DFT results

monoclinic Ta₂InSe₂S₂ (Cm) by PET-OMat-S (machine-learned potential) => cell volume V (28 atoms) 664.4 Å³
monoclinic Zn₂Cd₄Se₃Te₃ (Cm) by PET-OMat-S (machine-learned potential) => unit cell volume (Z = 2) 738.3 Å³
monoclinic Ga₃AlN₂P₂ (Cm) by PET-MAD-S 1.6+D3(BJ) (machine-learned potential) => unit cell volume 241.6 Å³, number of formula units Z 2
tetragonal ordered Mg₀.₈Cd₀.₂O (I4/mmm) by SevenNet-l3i5 (machine-learned potential) => conventional cell volume (20 atoms) 213.2 Å³
trigonal Si₃As₂I₃ (P312) by HSE06+D3 => volume of the conventional unit cell (32 atoms) 1016 Å³
orthorhombic ZrSe₅ (Cmcm) by rVV10 => volume of the unit cell 650.9 Å³, number of formula units Z 4
ScTa4N5 (R-3m) by r2SCAN meta-GGA => volume of the unit cell (hexagonal axes) 318.6 Å³, number of formula units Z 3
monoclinic Hf₆C₅ (C2/m) by DFT-LDA => unit cell volume (Z = 2) 286.7 Å³
orthorhombic ZrTi₂MoGe₈ (C222) by r2SCAN meta-GGA => unit cell volume 389.3 Å³, number of formula units Z 2, volume per atom 16.22 Å³
Hg5Se4Te (R3m) by PET-OMAD-S (machine-learned potential) => volume of the conventional unit cell (hexagonal axes) 898.8 Å³, number of atoms in the cell 30
tetragonal V₂CuAl₅ (P4/mmm) by r2SCAN meta-GGA => cell volume V (8 atoms) 114.2 Å³
SrIr4Ga3Bi (P4/nmm) by r2SCAN meta-GGA => conventional cell volume 320.8 Å³, number of formula units Z 2
hexagonal Mg₃Y₃AuSi₂ (P6̄2m) by PET-OMat-S (machine-learned potential) => unit cell volume 196.1 Å³, number of atoms in the cell 9
cubic Zr₂ReIn (Fm3̄m) by r2SCAN meta-GGA => volume of the unit cell 316.8 Å³, number of atoms in the cell 16
monoclinic Sr₃Cd₂SnGe (C2/m) by DFT (PBEsol) (remark: doubtful: it relaxed to a cell whose proportions differ from the given one's by over 8%) => cell volume V 869.6 Å³, number of formula units Z 4
monoclinic Cs₂Tl₃InI₆ (C2/m) by r2SCAN+rVV10 => volume of the unit cell (24 atoms) 1113 Å³
monoclinic MoAsP (C2/m) by DFT (PBEsol) => volume of the unit cell 186.9 Å³, number of atoms in the cell 12
rhombohedral Bi₂SeTe₂ (R3̄m) by PBE+D3(BJ) => unit cell volume (hexagonal axes) 475.6 Å³, number of atoms in the cell 15
hexagonal lanthanum phosphide (P6₃/mmc) by r2SCAN meta-GGA => volume of the conventional unit cell 227.2 Å³, number of atoms in the cell 8
monoclinic silver carbonate by r2SCAN+rVV10 => unit cell volume 145.0 Å³, number of formula units Z 2
tetragonal manganese(II) oxide (I4̄m2) by DFT (PBE) => cell volume (4 atoms) 50.64 Å³, volume per atom 12.66 Å³
cubic PdSbAs (P2₁3) by r2SCAN+rVV10 => unit cell volume 244.6 Å³, number of formula units Z 4
wurtzite gallium phosphide (P6₃mc) by PET-MAD-S 1.6+D3(BJ) (machine-learned potential) => cell volume V (4 atoms) 79.76 Å³
B2 HfOs by DFT (PBEsol) => unit-cell volume (Z = 1) 33.37 Å³
orthorhombic ZnScGaO₄ (Imma) by r2SCAN meta-GGA => conventional cell volume (Z = 4) 310.8 Å³
tetragonal iron trialuminide (P4₂/mnm) by r2SCAN meta-GGA => volume of the unit cell (16 atoms) 243.8 Å³
TbCoAgB2 (I-4m2) by PET-OMat-S (machine-learned potential) => volume of the unit cell (Z = 2) 128.8 Å³, volume per atom 12.88 Å³
orthorhombic ordered Cd₀.₅Hg₀.₅S₀.₂₅Se₀.₅Te₀.₂₅ (Amm2) by DFT (PBEsol) => cell volume 463.9 Å³, number of atoms in the cell 16
monoclinic Rb₂Zn₂OSeS (Cm) by MACE-MPA-0 (machine-learned potential) => unit cell volume 338.7 Å³, number of atoms in the cell 14
monoclinic Ag₂CdSiSeS₃ (Cm) by r2SCAN meta-GGA => unit cell volume 368.6 Å³, number of formula units Z 2, volume per atom 23.04 Å³
monoclinic Dy₂Mo₃Si₄ (P2₁/c) by r2SCAN meta-GGA => conventional cell volume (Z = 2) 300.4 Å³
triclinic Cu₃NiO₄ (P1̄) by r2SCAN+U => cell volume V 566.7 Å³, number of formula units Z 7